CdSnGePAs [P1] by PET-MAD-S 1.6 (machine-learned potential) → unit cell volume 120.5 Å³, number of atoms in the cell 5